monoclinic GeMgS3 (C2/m) / r2SCAN+rVV10 / E_above_hull 88 meV atom⁻¹ / crystal binding energy relative to isolated atoms 3.88 eV per atom / ρ 2.92 g/cc
ScRhH3 (Cmcm) / r2SCAN / magnetic moment 0.0 μB/atom
monoclinic GeLi2O2S2Sr (C2) / r2SCAN / theoretical band gap Eg 4.1 eV
monoclinic Cl6CrNaSc (C2/c) / r2SCAN+U+rVV10 shifted to the HSE06 gap / refractive index extrapolated to infinite wavelength 1.76 / high-frequency dielectric constant ε∞ 3.11 / refractive index at 589 nm 1.79 / double refraction at long wavelengths 0.058 / birefringence at a wavelength of 589 nm 0.067 / Abbe number Vd 33
hexagonal Sb3SnZr5 (P63/mcm) / r2SCAN / electric field gradient Vzz at Sn 17.6 ×10²¹ V/m² / asymmetry parameter η of the Sn EFG tensor 0.00 / electric field gradient Vzz at Sb 2.04 ×10²¹ V/m² / asymmetry parameter η of the Sb EFG tensor 0.12 / magnitude of CQ(Sb) 26.8 MHz / maximum antimony nuclear quadrupole resonance (NQR) frequency 8.00 MHz
tetragonal Ag2AlGaS4 (I-4) / PBEsol / mean electronic dielectric constant ε∞ 6.726 / static refractive index n(0) averaged over directions 2.594 / signed birefringence (nε − nω) -0.052
Cs5KH6 (C2/m) / r2SCAN+rVV10 / electron occupation of the 5p subshell per cesium atom 6.0 / Cs 5p-band center vs. VBM (occupied states) -8.39 eV / electron occupation of the 3p subshell per potassium atom 6.0 / K 3p-band center vs. VBM (occupied states) -13.44 eV / electron occupation of the 1s subshell per hydrogen atom 1.6 / H 1s-band center vs. VBM (occupied states) -0.65 eV
tetragonal BaGe2Rh2 (I4/mmm) / r2SCAN+SOC (remark: The undoped crystal's own electrons and holes change the coefficient by 10 μV/K or more up to 10²¹ per cm³ at 300 K, up to 10²¹ at 600 K and up to 10²¹ at 900 K, and the second set's often at heavier doping and lower temperature too. Those values, of which some even have their sign reversed, hang on the overlap, and on giving electrons and holes the same relaxation time. HSE06 gives these bands no gap) / Seebeck tensor component Saa at 300 K without doping -6 μV/K / Seebeck tensor component Saa at 600 K without doping -12 μV/K / Seebeck tensor component Saa at 900 K without doping -17 μV/K / Seebeck coefficient Sc of the undoped material at 300 K 3 μV/K / Seebeck coefficient Sc of the undoped material at 600 K 6 μV/K / Seebeck coefficient Sc of the undoped material at 900 K 8 μV/K